r2SCAN shifted to the HSE06 gap run on RbH3Se2O6 (P2_12_12_1) finished: long-wavelength index of refraction = 1.69, high-frequency relative permittivity = 2.86, n at 589 nm = 1.72, birefringence Δn at long wavelengths = 0.062, birefringence value (Δn) at λ = 589 nm = 0.067, Abbe number = 42
HLE17 run on K5H4I (Immm) (remark: doubtful) finished: electron effective mass = 0.87 m_e
r2SCAN+rVV10 with HSE06 band edges run on Fd-3m MgCu2(111)/Fm-3m NaBr(100) (remark: this method failed a lab check: a barrier's change between two metals on one substrate) finished: electron Schottky barrier = 1.65 eV, hole Schottky barrier = 3.69 eV
DFT (r2SCAN) run on Ag2OF2 (I-4m2) finished: E_f = -0.76 eV per atom
r2SCAN with spin–orbit coupling run on LuNa9Si4S12 (C2) finished: r2SCAN+SOC band gap = 3.17 eV
r2SCAN+rVV10 run on UBr2Cl (Cmcm) finished: EFG V_zz (Br) = -6.68 ×10²¹ V/m², η_Q(Br) = 0.82, Br quadrupolar coupling constant C_Q (absolute value) = 49.8 MHz, max. NQR freq. (Br) = 27.5 MHz, EFG V_zz (Cl) = -5.32 ×10²¹ V/m², η_Q(Cl) = 0.02
r2SCAN+U shifted to the HSE06 gap run on AgCoPO4 (P-1) finished: refractive index at 589 nm at 31° to the c axis = 1.85, RI at 589 nm (vibration direction 47° from b) = 1.87, index of refraction at 7° to the a-axis for a wavelength of 589 nm = 1.89
hybrid DFT (HSE06) run on Mo2YLaN6 (Pm), uniaxial strain ε = +2.4% along [001] finished: theoretical E_g (direct) = 2.175 eV
r2SCAN with spin–orbit coupling run on IrSmSi3 (I4mm), holes in the valence band (remark: The undoped crystal's own electrons and holes change the coefficient by 10 μV/K or more up to 10²¹ per cm³ at 300 K, up to 10²¹ at 600 K and up to 10²¹ at 900 K, and the second set's often at heavier doping and lower temperature too. Those values hang on the overlap, and on giving electrons and holes the same relaxation time. In the DFT code and without spin-orbit coupling, HSE06 gives these bands no gap) finished: Seebeck coefficient at 600 K and a carrier concentration of 1e+18 cm⁻³ = 4 μV K⁻¹, Seebeck coefficient at 600 K and a carrier concentration of 1e+19 cm⁻³ = 4 μV K⁻¹, Seebeck coefficient at 600 K and a carrier concentration of 1e+20 cm⁻³ = 4 μV K⁻¹, Seebeck coefficient at 600 K and a carrier concentration of 1e+21 cm⁻³ = 6 μV K⁻¹
r2SCAN+SOC run on Sc5SeS5 (P-1) finished: DOS near E_F (about ±0.4 eV) = 0.378 states/eV per atom
r2SCAN and r2SCAN+rVV10 run on AgIn3P2Te2 (P-4m2) finished: high-frequency relative permittivity = 10.4, ε_0 − ε_∞ = 2.56, optical index n = 3.22, optical birefringence = 0.016, reflectance R (hν < E_g) = 0.276, α_e = 42.2 Å³ per formula unit
r2SCAN+rVV10 run on LuLiK2Sb2 (Ibam) finished: electron effective mass = 1.20 m_e
DFT (r2SCAN) run on AuPd3Mg (C2/c) finished: density = 11.46 g/cc, signed distance to the hull of all other phases (positive above) = 10 meV per atom, cohesive energy = 3.92 eV per atom, electronic density of states at the Fermi level N(E_F) = 0.35 per eV per atom
rVV10 run on NiO2F2 (P-1), lattice fixed to that of PdO2F2 finished: maximum site-projected spin moment = 0.649 μB
r2SCAN+rVV10 run on SnN2F4 (P-1) finished: EFG V_zz (Sn) = -25.2 ×10²¹ V/m², η_Q(Sn) = 0.77, EFG V_zz (N) = -11.5 ×10²¹ V/m², η_Q(N) = 0.00, N quadrupolar coupling constant C_Q (absolute value) = 5.66 MHz, max. NQR freq. (N) = 4.25 MHz
HSE06 with spin–orbit coupling run on ordered Mg0.5Hg0.25Cd0.25Se (I-42m), free carriers (electrons) finished: maximum power factor per unit relaxation time (PF/τ) at 300 K = 1.6 ×10¹⁰ W/(m K² s), maximum power factor per unit relaxation time (PF/τ) at 600 K = 4.3 ×10¹⁰ W/(m K² s), maximum power factor per unit relaxation time (PF/τ) at 900 K = 7.8 ×10¹⁰ W/(m K² s)